DFT (r2SCAN) run on S₄Se₃SiY₈ (space group R3̄m, rhombohedral) finished: L* = 60, CIELAB a* = 2, yellowness (b*) = 10, colour coordinate C* (CIELAB) = 11
DFT (r2SCAN) run on HK₃O₁₁S₃ (space group P2₁/c, monoclinic) finished: average volume per atom = 15 Å3/atom